Compound & Space group & Case & Method & Result \\
\hline
Nb$_5$TcNi$_2$B$_6$ & Cm & spin-orbit: if heavy & phonons alone in r2SCAN, at 300 K & phonon-limited resistivity at 300 K 41.65 μΩ cm; mean free path of electrons at 300 K in r2SCAN, with any correction for spin-orbit coupling 4.9 nm \\
MgHfPt$_6$ & P4/mmm & (112) face, outermost layer MgHfPt$_6$, subsurface MgHfPt$_6$ & r2SCAN & surface energy 1.96 J/m2 \\
Mo$_3$Ge & P4$_2$/nbc & - & r2SCAN & shear modulus 89 GPa; Young's modulus 237 GPa \\
CaYCu$_4$Si$_4$ & P4/mmm & (001) face, outermost layer half a plane of Ca, subsurface Si & r2SCAN & tensile surface stress averaged over directions 0.1 N/m \\